| crystal | symmetry | functional | inversion energy by r2SCAN (negative if inverted) [eV] |
|---|---|---|---|
| Bi6Po2Te4Se3 | C2/m | r2SCAN with spin-orbit coupling | -0.77 |